First-principles data

F-43m CdTe(100) on I41/amd Mg2NF(001) by r²SCAN+rVV10 with HSE06 band edges => valence band lineup (film measured from the substrate) 0.780 eV, conduction band lineup (film measured from the substrate) -1.60 eV